First-principles data

La2GaGe (space group Amm2) by r2SCAN -> ωp 2.66 eV, RMS Fermi velocity 4.12 ×10⁵ m/s, resistivity–mean free path product (ρλ) 31.4 ×10⁻¹⁶ Ω m², min. plasma freq. 1.78 eV, maximum plasma frequency 3.70 eV, resistivity–mean free path product along the best axis 16.8 ×10⁻¹⁶ Ω m²
Ba2ZnAl2 (space group Immm) by r2SCAN -> ωp 3.06 eV, RMS Fermi velocity 4.49 ×10⁵ m/s, resistivity–mean free path product (ρλ) 25.4 ×10⁻¹⁶ Ω m², min. plasma freq. 1.10 eV, maximum plasma frequency 4.26 eV, resistivity–mean free path product along the best axis 14.8 ×10⁻¹⁶ Ω m²